First-principles data

## Heusler SnMnNi2
GGA-PBE results
unit cell volume: 222.4 Å³
number of formula units Z: 4

## ZrV4Hf (space group F-43m)
HSE results
unit cell volume: 385.9 Å³
number of formula units Z: 4

## TaNbWSi6 (space group Fmm2)
r²SCAN results
unit cell volume (Z = 4): 509.8 Å³

## In4NSbAs2 (space group Pmm2)
SevenNet-l3i5 (machine-learned potential) results
unit cell volume (8 atoms): 213.9 Å³

## In2BSb3 (space group I-4m2, no. 119)
LDA results
unit cell volume: 327.0 Å³
number of atoms in the cell: 12
volume per atom: 27.25 Å³

## Eu4SrO5 (space group I4/m, no. 87)
r²SCAN results
unit cell volume (20 atoms): 326.4 Å³
volume per atom: 16.32 Å³

## Mg2Sr3Ba3 (space group C2/m, no. 12)
r²SCAN results
unit cell volume: 806.6 Å³
number of formula units Z: 2

## Cu2Ge (space group P-62m, no. 189)
GGA-PBEsol results
unit cell volume: 122.1 Å³
number of atoms in the cell: 9
volume per atom: 13.57 Å³

## Ga5Co2Tb3Si4 (space group Immm, no. 71)
GGA-PBE results
unit cell volume (28 atoms): 473.8 Å³
volume per atom: 16.92 Å³

## Au2AgBa (space group R-3m, no. 166)
r²SCAN results
unit cell volume (hexagonal axes, Z = 3): 317.5 Å³

## Ru6Sc5Np (space group Cmmm, no. 65)
r²SCAN results
unit cell volume: 400.1 Å³
number of atoms in the cell: 24
volume per atom: 16.67 Å³

## aluminium monosulfide (space group P63/mmc, no. 194)
r²SCAN+rVV10 results
unit cell volume: 174.9 Å³
number of atoms in the cell: 8

## In3AgBa4 (space group P4/mmm, no. 123)
r²SCAN results
unit cell volume: 301.4 Å³
number of formula units Z: 1
volume per atom: 37.67 Å³

## Th2FeS5 (space group C2/c, no. 15)
r²SCAN results
unit cell volume: 691.5 Å³
number of atoms in the cell: 32

## L10 PtCo
vdW-DF-C09 results
unit cell volume: 25.99 Å³
number of atoms in the cell: 2

## PtTiS3Te (space group Cm, no. 8)
rVV10 results
unit cell volume: 257.7 Å³
number of formula units Z: 2

## inverse Heusler CoMn2Sb
LDA results
unit cell volume (Z = 4): 201.6 Å³

## ordered Mg0.5Zn0.5WO4 (space group P2, no. 3)
MACE-MPA-0 (machine-learned potential) results
unit cell volume: 138.7 Å³
number of atoms in the cell: 12

## CSn3 (space group P3m1, no. 156)
GAM results
unit cell volume (12 atoms): 304.4 Å³
volume per atom: 25.37 Å³

## beryllium (space group Cmcm, no. 63)
PET-OMat-S (machine-learned potential) results
unit cell volume: 31.35 Å³
number of atoms in the cell: 4

## CaCu5-type Ir5Th
GGA-PBE results
unit cell volume: 107.4 Å³
number of atoms in the cell: 6

## B82-AlZr2
r²SCAN results
unit cell volume (6 atoms): 123.4 Å³

## MnNi5 (space group Imm2)
r²SCAN results
remark: not the ground state; doubtful
unit cell volume: 131.9 Å³
number of atoms in the cell: 12
volume per atom: 10.99 Å³

## NiZr5As3 (space group P63/mcm, no. 193)
r²SCAN results
unit cell volume: 326.3 Å³
number of formula units Z: 2

## Hf3MoW2C3N3 (space group P31m)
GGA-PBEsol results
unit cell volume (Z = 1): 131.7 Å³
volume per atom: 10.98 Å³

## W8Mg15PbO40 (space group Cm, no. 8)
r²SCANh results
unit cell volume (128 atoms): 1564 Å³

## Ca(HSO4)2·H2O (space group C2/c, no. 15)
r²SCAN+rVV10 results
unit cell volume: 756.5 Å³
number of formula units Z: 4

## Cu2Ni (space group I4/mmm, no. 139)
PET-OMat-S (machine-learned potential) results
unit cell volume: 68.20 Å³
number of atoms in the cell: 6

## TiTaN2 (space group P-6m2)
LDA results
unit cell volume (4 atoms): 38.98 Å³

## C15 Co2Zr (space group Fd-3m, no. 227)
MS2 results
unit cell volume (Z = 8): 316.3 Å³

## BiSb5Se3Te6 (space group Cm, no. 8)
PET-OMat-S+D3(BJ) (machine-learned potential) results
unit cell volume: 910.3 Å³
number of formula units Z: 2

## trigonal elemental selenium
PBE+D3(BJ) results
unit cell volume: 72.60 Å³
number of atoms in the cell: 3